| compound | space group | method | remark | result |
|---|---|---|---|---|
| orthorhombic Ag16Sn7WTe8S16 | Fmm2 | r²SCAN+rVV10 | - | volume of the unit cell (Z = 4) 5090 Å³ |
| CaBe2P2 | P-3m1 | DFT-PBEsol | - | volume of the unit cell (5 atoms) 78.05 Å³; volume per atom 15.61 Å³ |
| cubic Sr2HfSnO6 | Fm-3m | DFT-PBE | - | unit cell volume 562.0 Å³; number of atoms in the cell 40; volume per atom 14.05 Å³ |
| Cu2ZnGeTe4 | I-42m | PET-OMat-S (machine-learned potential) | - | unit-cell volume 448.2 Å³; number of formula units Z 2 |
| TaMo | C2/m | DFT (r2SCAN) | - | cell volume V (Z = 6) 200.5 Å³ |
| hexagonal Ti2Ge | P-62m | CHGNet 0.3.0 (machine-learned potential) | - | cell volume 147.2 Å³; number of formula units Z 3 |
| tetragonal TaTi5Fe2 | P-4m2 | HISS | doubtful: it relaxed to a cell whose proportions differ from the given one's by over 8% | unit cell volume 119.0 Å³; number of formula units Z 1 |
| CuAl2-type Fe2B | - | DFT-PBEsol | - | unit-cell volume 104.8 Å³; number of atoms in the cell 12; volume per atom 8.734 Å³ |
| tetragonal Cu2BrI | P42cm | MACE-MPA-0+D3(BJ) (machine-learned potential) | - | unit cell volume 212.4 Å³; number of atoms in the cell 8 |
| tetragonal GdYb2Mg2 | I4/mmm | DFT-PBE | - | unit cell volume (10 atoms) 301.5 Å³ |
| CuMgO2 | C2 | DFT (r2SCAN) | - | cell volume 306.6 Å³; number of atoms in the cell 32 |
| rhombohedral AgSn5As3P | R3m | r²SCAN+rVV10 | - | unit cell volume (hexagonal axes) 695.1 Å³; number of atoms in the cell 30 |
| orthorhombic Sc3Zr4Ge6Te | Pmmn | r²SCAN+rVV10 | - | cell volume (Z = 2) 549.4 Å³ |
| orthorhombic KCoGaF6 | Imma | PBE+U | - | conventional cell volume 560.9 Å³; number of atoms in the cell 36 |
| tetragonal Li2TlPO4 | I-42m | DFT (r2SCAN) | - | unit-cell volume 199.9 Å³; number of atoms in the cell 16 |
| rhombohedral Ca2BN2Cl | R-3m | DFT-PBEsol | - | cell volume V (hexagonal axes) 308.9 Å³; number of formula units Z 3 |